{"compound": "CaMn2Sb2(11-20) surface", "space_group": "P-3m1, #164", "system": "thickness t = 8.3 Å", "method": "DFT-LDA", "remark": "not the ground state", "vacuum work function [eV]": 3.9}